First-principles data

1. Rb$_{3}$Sb$_{2}$OCl$_{10}$ in I4/mmm: r2SCAN+rVV10 ΔE$_{hull}$ 26 meV per atom, cohesive energy E$_{c}$ 3.06 eV/atom, DOS at E$_{F}$ 0.25 per eV per atom, band-structure Sommerfeld coefficient γ$_{band}$ 9.3 mJ/(mol K²), crystallographic density D$_{x}$ 3.15 g/cm^3, SOC-corrected formation energy -1.553 eV/atom
2. V$_{2}$RhS$_{6}$ in C2/m: r2SCAN+rVV10 ΔE$_{hull}$ 147 meV per atom, cohesive energy E$_{c}$ 4.57 eV/atom, DOS at E$_{F}$ 0.39 per eV per atom, band-structure Sommerfeld coefficient γ$_{band}$ 8.28 mJ/(mol K²), crystallographic density D$_{x}$ 4.25 g/cm^3
3. Co$_{12}$Hf$_{2}$Si$_{7}$ in P$\bar{6}$: r²SCAN ΔE$_{hull}$ 18 meV per atom, cohesive energy E$_{c}$ 5.34 eV/atom, DOS at E$_{F}$ 0.54 per eV per atom, band-structure Sommerfeld coefficient γ$_{band}$ 26.9 mJ/(mol K²), crystallographic density D$_{x}$ 8.45 g/cm^3, SOC-corrected formation energy -0.474 eV/atom
4. Al$_{2}$GaY$_{6}$ in Immm: r²SCAN ΔE$_{hull}$ 43 meV per atom, cohesive energy E$_{c}$ 4.22 eV/atom, DOS at E$_{F}$ 0.52 per eV per atom, band-structure Sommerfeld coefficient γ$_{band}$ 11.16 mJ/(mol K²), crystallographic density D$_{x}$ 4.39 g/cm^3
5. LiSbS in P21/m: r²SCAN ΔE$_{hull}$ 22 meV per atom, cohesive energy E$_{c}$ 3.19 eV/atom, DOS at E$_{F}$ 0.004 per eV per atom, band-structure Sommerfeld coefficient γ$_{band}$ 0.03 mJ/(mol K²), crystallographic density D$_{x}$ 3.80 g/cm^3, SOC-corrected formation energy -0.834 eV/atom
6. Al$_{2}$Ir$_{3}$Ta in P4/mmm: r²SCAN ΔE$_{hull}$ 0.0 meV per atom, cohesive energy E$_{c}$ 7.04 eV/atom, DOS at E$_{F}$ 0.26 per eV per atom, band-structure Sommerfeld coefficient γ$_{band}$ 3.72 mJ/(mol K²), crystallographic density D$_{x}$ 15.83 g/cm^3, SOC-corrected formation energy -0.940 eV/atom
7. La6As3P2O in C2/m: r2SCAN+rVV10 ΔE$_{hull}$ 84 meV per atom, cohesive energy E$_{c}$ 5.67 eV/atom, DOS at E$_{F}$ 0.20 per eV per atom, band-structure Sommerfeld coefficient γ$_{band}$ 5.8 mJ/(mol K²), crystallographic density D$_{x}$ 5.89 g/cm^3
8. GaMn$_{4}$Ta in F$\bar{4}$3m: r²SCAN ΔE$_{hull}$ 158 meV per atom, cohesive energy E$_{c}$ 3.95 eV/atom, DOS at E$_{F}$ 0.73 per eV per atom, band-structure Sommerfeld coefficient γ$_{band}$ 10.32 mJ/(mol K²), crystallographic density D$_{x}$ 9.79 g/cm^3, SOC-corrected formation energy -0.001 eV/atom
9. In$_{4}$AuPd$_{15}$ in P4/mmm: r²SCAN ΔE$_{hull}$ 23 meV per atom, cohesive energy E$_{c}$ 4.12 eV/atom, DOS at E$_{F}$ 0.69 per eV per atom, band-structure Sommerfeld coefficient γ$_{band}$ 32.4 mJ/(mol K²), crystallographic density D$_{x}$ 11.78 g/cm^3, SOC-corrected formation energy -0.396 eV/atom
10. La7Pt3 in P63mc: r²SCAN ΔE$_{hull}$ 0.0 meV per atom, cohesive energy E$_{c}$ 5.30 eV/atom, DOS at E$_{F}$ 0.99 per eV per atom, band-structure Sommerfeld coefficient γ$_{band}$ 23.3 mJ/(mol K²), crystallographic density D$_{x}$ 8.43 g/cm^3, SOC-corrected formation energy -0.831 eV/atom
11. ordered ScCd$_{0.2}$Zn$_{0.8}$ in P4/mmm: r²SCAN ΔE$_{hull}$ 1 meV per atom, cohesive energy E$_{c}$ 3.10 eV/atom, DOS at E$_{F}$ 0.78 per eV per atom, band-structure Sommerfeld coefficient γ$_{band}$ 3.66 mJ/(mol K²), crystallographic density D$_{x}$ 5.20 g/cm^3
12. CaAgAu in C2/m: r²SCAN ΔE$_{hull}$ 27 meV per atom, cohesive energy E$_{c}$ 3.34 eV/atom, DOS at E$_{F}$ 0.32 per eV per atom, band-structure Sommerfeld coefficient γ$_{band}$ 2.25 mJ/(mol K²), crystallographic density D$_{x}$ 8.45 g/cm^3, SOC-corrected formation energy -0.554 eV/atom